DFT results

* orthorhombic Lu2NiIrAl4 in Amm2, #38, +3% biaxial strain in the (010) plane: MS-PBEl calculated electronic band gap 0.0 eV
* C2/m Sc2Si2O7(110) on P-421m AgYTe2(100): r²SCAN+rVV10 work of separation 0.31 J/m², shortest interatomic distance across the interface 2.28 Å, interface dipole barrier -1.07 eV